At the r2SCAN level, Ru3Ir (space group Pmm2) shows an absorption of a small sphere in water (400 to 700 nm) of 5.5 μm²/μm³ and an absorption of a small sphere in water (700 to 1350 nm) of 3.1 μm²/μm³.

According to HSE06, Mg2Cd5STe6 (space group Cm) has a calculated band gap of 1.76 eV.

According to r2SCAN, CaAc2ZrO6 (space group P2_1/c) has a nearest neighbours (Zr–O) of 2.10 Å, a nearest neighbours (Ca–O) of 2.32 Å and a nearest neighbours (Ac–O) of 2.48 Å.

At the r2SCAN level, Nb2VCN2 (space group Cm) shows a density of states within about 0.2 eV of the Fermi level of 0.508 states/eV per atom, a Drude plasma energy (mean over directions) of 3.340 eV and a resistivity times mean free path, ρλ (mean over directions) of 13.96 10⁻¹⁶ Ω m².

At the r2SCAN level, a neutral nitrogen vacancy defect in Sm4N2S3 (space group C2/m) (at the N-rich extreme) shows a formation energy of 3.27 eV.

According to HSEsol+SOC, Mo3In (space group Cmmm) (in the Nb3In lattice) has a calculated band gap of 0.00 eV.

According to HSE06, Ca3(PO4)2 (tricalcium phosphate) (space group P2_1/c) has a calculated band gap of 6.36 eV.

According to SevenNet-l3i5+D3(BJ) (machine-learned potential), AlSiO3 (space group P-31m) (uniaxial strain ∥ [1-100]: -1%) has an energy relative to the unstrained cell of 1.015 meV/atom and a uniaxial stress, positive in tension of -2.982 GPa.